triclinic C9H13CuIN9S3 (#2); r2SCAN+rVV10; electron mass (at 5° from a) 7.0 m_e; electron mass (at 14° from b) 19 m_e